DFT results

compound, symmetry, system, functional, result
Na2Ba3Pd, Cmmm, -, DFT-r2SCAN, L* (CIELAB colour) 82; color coordinate a* -5; colour coordinate b* 20; CIELAB chroma C* 21
CdZn3O4, R3m, -, SevenNet-l3i5 (machine-learned potential), lowest optical-branch frequency at the BZ center (negative for an imaginary mode) 45.75 cm⁻¹
TiTaSbO6, P-31c, -, DFT-r2SCAN, average electron effective mass 0.96 mₑ
CuNbO3, C2/m, "gap: HSE06, wavelength: 589, thickness: 500", r²SCAN with independent particles and HSE06's gap, spread of the absorption onset energy E_onset between polarisations 0.04 eV; α at λ = 589 nm 0.00 per μm; theoretical maximum solar cell efficiency for a film 500 nm thick 11.8 %; electronic contribution to the relative permittivity at the independent-particle level 5.12
Sn2IF3, C2221, -, DFT-HSE06, HSE06 minimum same-k energy spacing from the lowest conduction band to the next near the conduction band minimum (up to 5 eV) 0.08 eV
AgZn2InTe4, I-42m, -, DFT-r2SCAN, "κL along a at 300 K (BTE, r2SCAN) 3.87 W/m·K; r2SCAN lattice thermal conductivity κL in the b direction at 300 K from the phonon Boltzmann equation 3.87 W/m·K; lattice thermal conductivity κL in the c direction at 300 K from the phonon BTE with the r2SCAN functional 3.63 W/m·K; κ-weighted median phonon MFP (r2SCAN, BTE, 300 K) 108.9 nm; r2SCAN-BTE orientationally averaged lattice thermal conductivity at 300 K in the isotopically pure limit 3.82 W/m·K; four-phonon contribution to the total scattering rate of heat-carrying phonons at 300 K (BTE, r2SCAN) 21.2 %"
Mg3Ni3MnO8, R-3m, at a temperature of 600 K, r²SCAN+U, frequency ω at which the normalized cumulative κL reaches 50% 94 cm⁻¹; frequency ω at which the normalized cumulative κL reaches 90% 303 cm⁻¹
Sr2CdPAs, P21/m, -, DFT-r2SCAN, cell volume per atom 29 Å³ per atom